## ScPt5Pb2 (I4/mmm)
DFT-r2SCAN results
average DOS within approximately ±0.2 eV of the Fermi level: 0.562 states/eV per atom